DFT results

Task: estimate the r²SCAN result for Co2Ni5Rh5 in No. 12.
Answer: plasma frequency 4.41 eV, Fermi-surface rms average of vF 3.19 ×10⁵ m/s, electrical resistivity times electron MFP 9.82 ×10⁻¹⁶ Ω m², lowest plasma frequency ωp 4.13 eV, largest principal value of ωp 4.56 eV and ρ0λ along the best axis 9.31 ×10⁻¹⁶ Ω m²

Task: estimate the r²SCAN result for full-Heusler ScCo2Ge.
Answer: plasma frequency 3.82 eV, Fermi-surface rms average of vF 5.62 ×10⁵ m/s and electrical resistivity times electron MFP 19.5 ×10⁻¹⁶ Ω m²

Task: estimate the r²SCAN result for NbPdAl in No. 107.
Answer: plasma frequency 4.25 eV, Fermi-surface rms average of vF 5.73 ×10⁵ m/s, electrical resistivity times electron MFP 16.7 ×10⁻¹⁶ Ω m², lowest plasma frequency ωp 3.68 eV, largest principal value of ωp 4.50 eV and ρ0λ along the best axis 13.9 ×10⁻¹⁶ Ω m²

Task: estimate the r²SCAN result for SrCo3Si2 in No. 191.
Answer: plasma frequency 4.05 eV, Fermi-surface rms average of vF 4.31 ×10⁵ m/s, electrical resistivity times electron MFP 13.9 ×10⁻¹⁶ Ω m², lowest plasma frequency ωp 2.30 eV, largest principal value of ωp 6.22 eV and ρ0λ along the best axis 6.42 ×10⁻¹⁶ Ω m²

Task: estimate the r²SCAN result for TaFe2Pt in No. 119.
Answer: plasma frequency 4.36 eV, Fermi-surface rms average of vF 3.82 ×10⁵ m/s, electrical resistivity times electron MFP 11.9 ×10⁻¹⁶ Ω m², lowest plasma frequency ωp 4.05 eV, largest principal value of ωp 4.51 eV and ρ0λ along the best axis 11.8 ×10⁻¹⁶ Ω m²

Task: estimate the r²SCAN result for Y2CuAg3 in P4mm.
Answer: plasma frequency 4.22 eV, Fermi-surface rms average of vF 6.04 ×10⁵ m/s, electrical resistivity times electron MFP 17.8 ×10⁻¹⁶ Ω m², lowest plasma frequency ωp 3.47 eV, largest principal value of ωp 4.55 eV and ρ0λ along the best axis 15.4 ×10⁻¹⁶ Ω m²

Task: estimate the r²SCAN result for Y3Pd2CuAl3 in No. 189.
Answer: plasma frequency 3.94 eV, Fermi-surface rms average of vF 4.92 ×10⁵ m/s, electrical resistivity times electron MFP 16.7 ×10⁻¹⁶ Ω m², lowest plasma frequency ωp 3.51 eV, largest principal value of ωp 4.70 eV and ρ0λ along the best axis 11.4 ×10⁻¹⁶ Ω m²

Q: What does r²SCAN give for NbPt9In2 in No. 123?
A: The plasma frequency is 2.68 eV, the Fermi-surface rms average of vF is 3.40 ×10⁵ m/s, the electrical resistivity times electron MFP is 25.4 ×10⁻¹⁶ Ω m², the lowest plasma frequency ωp is 2.54 eV, the largest principal value of ωp is 2.74 eV and the ρ0λ along the best axis is 24.2 ×10⁻¹⁶ Ω m².

Task: estimate the r²SCAN result for HfMoIr6 in P4/mmm.
Answer: plasma frequency 5.12 eV, Fermi-surface rms average of vF 6.73 ×10⁵ m/s, electrical resistivity times electron MFP 13.7 ×10⁻¹⁶ Ω m², lowest plasma frequency ωp 5.11 eV, largest principal value of ωp 5.14 eV and ρ0λ along the best axis 13.6 ×10⁻¹⁶ Ω m²

Q: What does r²SCAN give for Mg2PdSi2 in No. 127?
A: The plasma frequency is 4.28 eV, the Fermi-surface rms average of vF is 6.12 ×10⁵ m/s, the electrical resistivity times electron MFP is 17.7 ×10⁻¹⁶ Ω m², the lowest plasma frequency ωp is 3.72 eV, the largest principal value of ωp is 5.21 eV and the ρ0λ along the best axis is 12.9 ×10⁻¹⁶ Ω m².

Task: estimate the r²SCAN result for TiZn6Al in Cmmm.
Answer: plasma frequency 4.27 eV, Fermi-surface rms average of vF 6.05 ×10⁵ m/s, electrical resistivity times electron MFP 17.9 ×10⁻¹⁶ Ω m², lowest plasma frequency ωp 4.07 eV, largest principal value of ωp 4.52 eV and ρ0λ along the best axis 17.5 ×10⁻¹⁶ Ω m²

Q: What does r²SCAN give for Ta3Zn in No. 123?
A: The plasma frequency is 4.89 eV, the Fermi-surface rms average of vF is 4.42 ×10⁵ m/s, the electrical resistivity times electron MFP is 9.73 ×10⁻¹⁶ Ω m², the lowest plasma frequency ωp is 4.46 eV, the largest principal value of ωp is 5.09 eV and the ρ0λ along the best axis is 8.84 ×10⁻¹⁶ Ω m².

Q: What does r²SCAN give for CoPd3Al6 in No. 156?
A: The plasma frequency is 5.28 eV, the Fermi-surface rms average of vF is 7.29 ×10⁵ m/s, the electrical resistivity times electron MFP is 13.2 ×10⁻¹⁶ Ω m², the lowest plasma frequency ωp is 4.11 eV, the largest principal value of ωp is 5.78 eV and the ρ0λ along the best axis is 10.9 ×10⁻¹⁶ Ω m².

Q: What does r²SCAN give for PdAuGa3 in No. 71?
A: The plasma frequency is 5.82 eV, the Fermi-surface rms average of vF is 8.21 ×10⁵ m/s, the electrical resistivity times electron MFP is 13.1 ×10⁻¹⁶ Ω m², the lowest plasma frequency ωp is 4.68 eV, the largest principal value of ωp is 7.30 eV and the ρ0λ along the best axis is 9.31 ×10⁻¹⁶ Ω m².

Q: What does r²SCAN give for SrAu2InAl in No. 119?
A: The plasma frequency is 5.88 eV, the Fermi-surface rms average of vF is 7.85 ×10⁵ m/s, the electrical resistivity times electron MFP is 11.9 ×10⁻¹⁶ Ω m², the lowest plasma frequency ωp is 4.94 eV, the largest principal value of ωp is 6.29 eV and the ρ0λ along the best axis is 10.3 ×10⁻¹⁶ Ω m².

Task: estimate the r²SCAN result for Sr8AgZn2 in No. 8.
Answer: plasma frequency 1.59 eV, Fermi-surface rms average of vF 2.27 ×10⁵ m/s, electrical resistivity times electron MFP 48.1 ×10⁻¹⁶ Ω m², lowest plasma frequency ωp 1.35 eV, largest principal value of ωp 1.74 eV and ρ0λ along the best axis 40.5 ×10⁻¹⁶ Ω m²

Q: What does r²SCAN give for Ca5Zn2Al in No. 140?
A: The plasma frequency is 3.03 eV, the Fermi-surface rms average of vF is 3.90 ×10⁵ m/s, the electrical resistivity times electron MFP is 22.3 ×10⁻¹⁶ Ω m², the lowest plasma frequency ωp is 2.51 eV, the largest principal value of ωp is 3.25 eV and the ρ0λ along the best axis is 19.3 ×10⁻¹⁶ Ω m².

Q: What does r²SCAN+U give for AgNiPdO4 in No. 74?
A: The plasma frequency is 0.72 eV, the Fermi-surface rms average of vF is 1.23 ×10⁵ m/s, the electrical resistivity times electron MFP is 122 ×10⁻¹⁶ Ω m², the lowest plasma frequency ωp is 0.65 eV, the largest principal value of ωp is 0.85 eV and the ρ0λ along the best axis is 96.6 ×10⁻¹⁶ Ω m².

Q: What does r²SCAN give for Pa7Te in No. 225?
A: The plasma frequency is 5.04 eV, the Fermi-surface rms average of vF is 4.06 ×10⁵ m/s and the electrical resistivity times electron MFP is 8.62 ×10⁻¹⁶ Ω m².

Task: estimate the r²SCAN result for LaPt2In in No. 38.
Answer: plasma frequency 3.88 eV, Fermi-surface rms average of vF 6.95 ×10⁵ m/s, electrical resistivity times electron MFP 24.3 ×10⁻¹⁶ Ω m², lowest plasma frequency ωp 1.83 eV, largest principal value of ωp 4.79 eV and ρ0λ along the best axis 16.0 ×10⁻¹⁶ Ω m²

Task: estimate the r²SCAN+rVV10 result for La6Sb2TeS3 in No. 12.
Answer: plasma frequency 2.71 eV, Fermi-surface rms average of vF 4.36 ×10⁵ m/s, electrical resistivity times electron MFP 30.6 ×10⁻¹⁶ Ω m², lowest plasma frequency ωp 2.64 eV, largest principal value of ωp 2.78 eV and ρ0λ along the best axis 29.5 ×10⁻¹⁶ Ω m²

Task: estimate the r²SCAN result for Pd5Au5In2 in No. 12.
Answer: plasma frequency 5.67 eV, Fermi-surface rms average of vF 7.77 ×10⁵ m/s, electrical resistivity times electron MFP 13.2 ×10⁻¹⁶ Ω m², lowest plasma frequency ωp 4.83 eV, largest principal value of ωp 6.29 eV and ρ0λ along the best axis 11.1 ×10⁻¹⁶ Ω m²

Q: What does r²SCAN give for V5Zn2C3 in No. 166?
A: The plasma frequency is 2.27 eV, the Fermi-surface rms average of vF is 2.15 ×10⁵ m/s, the electrical resistivity times electron MFP is 22.8 ×10⁻¹⁶ Ω m², the lowest plasma frequency ωp is 1.72 eV, the largest principal value of ωp is 2.50 eV and the ρ0λ along the best axis is 18.8 ×10⁻¹⁶ Ω m².

Task: estimate the r²SCAN result for LaTi2Ga4 in No. 139.
Answer: plasma frequency 2.45 eV, Fermi-surface rms average of vF 2.63 ×10⁵ m/s, electrical resistivity times electron MFP 24.8 ×10⁻¹⁶ Ω m², lowest plasma frequency ωp 2.32 eV, largest principal value of ωp 2.70 eV and ρ0λ along the best axis 22.2 ×10⁻¹⁶ Ω m²